First-principles data

CsLaHg4 in P6/mmm
functional: r²SCAN
unit-cell volume: 200.3 Å³
number of atoms in the cell: 6
volume per atom: 33.39 Å³

V2GaO6 in #12
functional: GGA-PBEsol
unit-cell volume (18 atoms): 187.6 Å³
volume per atom: 10.42 Å³

In2Al2PSb3 in Pmm2
functional: GGA-PBEsol
unit-cell volume: 234.3 Å³
number of formula units Z: 1

Pd2HfGa in Fm-3m
functional: OFR2
unit-cell volume (16 atoms): 255.2 Å³
volume per atom: 15.95 Å³

Ag16Cd7PdGe8S32 in #1
functional: r2SCANh
unit-cell volume (64 atoms): 1460 Å³

Fe7Co2 in #164
functional: r2SCAN+rVV10
unit-cell volume (9 atoms): 102.2 Å³

LiAlP2S6 in R3
functional: r2SCAN+rVV10
unit-cell volume (hexagonal axes, 30 atoms): 589.5 Å³

Nb3Rh2As2 in #11
functional: r2SCAN+rVV10
unit-cell volume: 220.8 Å³
number of formula units Z: 2
volume per atom: 15.77 Å³

Nb2TaSiGe5 in #5
functional: r²SCAN
unit-cell volume: 285.2 Å³
number of formula units Z: 2
volume per atom: 15.84 Å³

Zr3Sn4Sb2 in #21
functional: r²SCAN
unit-cell volume (Z = 2): 409.9 Å³

Sc3RuGa3Ge2 in #189
functional: GGA-PBEsol
unit-cell volume: 153.0 Å³
number of formula units Z: 1

WSTe in Pmma
functional: PET-OMAD-S+D3(BJ) (machine-learned potential)
unit-cell volume: 237.3 Å³
number of atoms in the cell: 12

PbCaTi2O6 in #123
functional: SevenNet-0 (machine-learned potential)
unit-cell volume (Z = 1): 121.3 Å³
volume per atom: 12.13 Å³

HfTaNb2 in #225
functional: r²SCAN
unit-cell volume (16 atoms): 301.9 Å³
volume per atom: 18.87 Å³

Cs3MgI5 in I4/mcm
functional: r2SCAN+rVV10
unit-cell volume (36 atoms): 1677 Å³

bcc Sb
functional: SCAN
unit-cell volume: 52.43 Å³
number of atoms in the cell: 2
volume per atom: 26.22 Å³